Computed values

rhombohedral O3 Os1 Tl1 (R-3), double counting: following, kelvin: 600 by r2SCAN+DMFT at 600 K => percentage of magnetic-ion-derived states at the poorer edge of the DMFT gap Eg, reported as 0 if Eg is zero or set by a wide band 0.00 %